First-principles data

Crystal, Symmetry, measured, Method, Result
manganese germanium diarsenide, No. 122, -, DFT-r2SCAN, density 4.91 g/cm³; energy above competing phases 62 meV/atom; cohesive energy 3.40 eV/atom
Ba3Al2As4, Pnma, "Ba3Al2As4 (orthorhombic): density 4.909 g/cm³ (200 K, from X-ray cell)", DFT-r2SCAN, density 4.79 g/cm³; energy above competing phases -13 meV/atom; cohesive energy 3.93 eV/atom
ordered Mg0.5Zn0.5O2H2, No. 6, -, r²SCAN+D3, density 3.35 g/cm³
Cl9 K3 Sb2, No. 150, -, r²SCAN+rVV10, density 2.62 g/cm³; energy above competing phases 44 meV/atom; cohesive energy 3.04 eV/atom